DFT results

When the chromous bromide (001) surface (C2/m, #12) (Br-terminated, with Cr beneath, from the bulk band edges) is calculated with HSE06, the surface ionization energy is 6.64 eV. When Pm-3m LaMg(111) on P63/mmc Zr(0001) is calculated with r2SCAN+rVV10, the work of separation is 2.30 J/m², the shortest distance across is 3.12 Å and the contact potential is -1.90 eV. We ran QSGW on hexagonal InGaO3 (P63/mmc) (on the r2SCAN structure) and found that its calculated band gap is 5.05 eV. Experimentally, InGaO3 (β-Ga2O3 type, C2/m) has a band gap of 3.3 eV (approximate). When Ba2SrTaO6 (barium strontium tantalum oxide) (P2_1/c, #14) is calculated with r2SCAN, the plasma frequency is 0.55 eV, the rms Fermi velocity is 0.75 ×10⁵ m/s, the resistivity times mean free path is 128 ×10⁻¹⁶ Ω m², the lowest plasma frequency is 0.50 eV, the highest plasma frequency is 0.63 eV and the resistivity times mean free path along best axis is 103 ×10⁻¹⁶ Ω m². When KRhCdH6 (potassium rhodium cadmium hydride) (P312, #149) is calculated with r2SCAN, the mean Bader charge (K) is 0.85 e, the mean Bader charge (Rh) is 0.19 e, the mean Bader charge (Cd) is 0.87 e and the mean Bader charge (H) is -0.32 e. When CrRuF6 (R-3) is calculated with r2SCAN+U, the bulk over shear modulus is 1.29, the longitudinal sound speed is 4.62 km/s, the transverse sound speed is 2.85 km/s, the mean sound speed is 3.15 km/s, the Debye temperature is 410 K and the minimum lattice thermal conductivity is 1.1 W/(m K). When CaFrBO3 (P2_13, #198) (at 300 K) is calculated with r2SCAN, the cubic forces at classical thermal displacements percent of harmonic is 15. When CsAgNpS3 (Cmcm) is calculated with r2SCAN+rVV10, the density is 5.88 g/cm³, the energy above competing phases is -104 meV/atom and the cohesive energy is 4.48 eV/atom. When HfZrVTe6 (hafnium zirconium vanadium telluride) (Cm, #8) is calculated with HSE06+D3(BJ), the net magnetic moment is 0.20 μB/atom. We ran r2SCAN+rVV10 on KAgCO3 (Ibca) and found that its formation energy is -1.45 eV/atom. When W2BC2 (Imm2, #44) is calculated with r2SCAN, the formation energy is 0.49 eV/atom. We ran r2SCAN on a dilute As solute in DyRu2Si2 (I4/mmm) (remark: it replaces Si) and found that its heat of solution at saturation is 0.14 eV and its change of volume is 1.3 Å³ per solute atom. When Rb2KCuF6 (I4/m) is calculated with HSE06, the calculated band gap is 4.38 eV. When the (012) surface of ThNi3 (Pmma) (no spin) is calculated with r2SCAN+rVV10, the work function is 3.80 eV. When I41/amd Sn(100) on Pm-3m PrCd(100) is calculated with r2SCAN+rVV10, the work of separation is 2.09 J/m², the shortest distance across is 2.98 Å and the contact potential is 1.14 eV. When strontium aluminum niobate (Fm-3m, #225) is calculated with HSE06, the calculated least direct gap is 4.52 eV and the calculated band gap with spin-orbit coupling is 4.48 eV. When margarosanite (PbCa2Si3O9) is calculated with r2SCAN, the gap slope with pressure is -2.4 meV/GPa, the calculated gap slope with log volume is 0.17 eV, the calculated least direct gap slope with log volume is -0.33 eV and the hydrostatic bulk modulus is 70.3 GPa. When FrNbAs2O8 (C2/m, #12) is calculated with r2SCAN, the formation energy is -1.93 eV/atom. We ran r2SCAN on LaNi2P2 (I4/mmm) and found that its rms displacement at 298 K (La, c) is 0.082 Å, its rms displacement at 298 K (La, perpendicular to c) is 0.074 Å, its rms displacement at 298 K (Ni, c) is 0.102 Å, its rms displacement at 298 K (Ni, perpendicular to c) is 0.092 Å, its rms displacement at 298 K (P, c) is 0.097 Å and its rms displacement at 298 K (P, perpendicular to c) is 0.083 Å. We ran r2SCAN on intermetallic CaCuIn2 (Cmcm, #63) and found that its resistivity at 300 K of a square wire 8 nm wide in r2SCAN, with any correction for spin-orbit coupling is 31.0 μΩ cm, its Drude lifetime of the electrons at 300 K is 16.0 fs, its phonon-limited resistivity at 77 K by Ziman's formula in r2SCAN, with any correction for spin-orbit coupling is 2.85 μΩ cm, its plasma energy in r2SCAN is 4.54 eV, its rise of the phonon-limited resistivity with temperature at 300 K in r2SCAN, with any correction for spin-orbit coupling is 0.349 % per K and its ratio of the highest to the lowest resistivity by direction in r2SCAN, with any correction for spin-orbit coupling is 1.30. We ran PBE0 on a substitutional germanium impurity at the indium site paired with a substitutional titanium impurity at the indium site in cubic indium sesquioxide and found that its binding energy (positive if they attract) (Ge_In(+1) + Ti_In(+1) → Ge_In–Ti_In(+2)) is -0.32 eV. We ran r2SCAN+SOC on SrYAuSe3 (strontium yttrium gold selenide) (P2_1/m, #11) (remark: The undoped crystal's own electrons and holes change the coefficient by 10 μV/K or more up to 10¹⁹ per cm³ at 600 K and up to 10¹⁹ at 900 K, and the second set's often at heavier doping and lower temperature too. Those values, of which some even have their sign reversed, hang on the gap, and on giving electrons and holes the same relaxation time. r2SCAN usually makes a gap too narrow. HSE06 gives these bands a gap of 0.91 eV) and found that its undoped Seebeck coefficient with scattering by density of states (300 K) is -596 μV/K, its undoped Seebeck coefficient with scattering by density of states (600 K) is -311 μV/K and its undoped Seebeck coefficient with scattering by density of states (900 K) is -227 μV/K. When 1L-InOCl/1L-MgAl2S4 is calculated with r2SCAN+rVV10, the binding energy is 9.74 meV/Å², the spacing is 3.44 Å and the interface dipole is -0.00654 eV. We ran r2SCAN on TiNb2C2 (titanium niobium carbide) (C2/c, #15) and found that its density is 6.64 g/cm³, its energy above competing phases is 53 meV/atom, its cohesive energy is 7.26 eV/atom and its states at Fermi level is 0.66 per eV per atom.